Simulation summary

1. B2 IrSc in Pm-3m, no. 221, spin-orbit: if heavy: the bands' velocities (r2SCAN, with PBEsol's spin-orbit correction) r2SCAN plasma energy including any spin-orbit correction 2.85 eV